DFT results

GGA-PBEsol run on Cr2VTe4 (C2/m) finished: current-weighted average electron MFP ⟨ℓ⟩ at 300 K = 2.7 nm, transport spin polarization P (majority minus minority) = 5 %
GGA-PBEsol run on Fe15Ni (Pm-3m) finished: current-weighted average electron MFP ⟨ℓ⟩ at 300 K = 7.0 nm, transport spin polarization P (majority minus minority) = 42 %